InBiTe2 (R3m, no. 160); DFT (r2SCAN) (remark: without LO-TO splitting); ω_max(Γ): 124 cm⁻¹
MgO2 (Pa-3); PBEsol+D3(BJ) (remark: without LO-TO splitting); ω_max(Γ): 914 cm⁻¹
fluorotribromomethane (CBr3F) (Pnma, no. 62), pressurized to 4.5 GPa; rVV10 (remark: without LO-TO splitting); ω_max(Γ): 966 cm⁻¹
Al4N3As (R-3m, no. 166); DFT (r2SCAN) (remark: without LO-TO splitting); ω_max(Γ): 781 cm⁻¹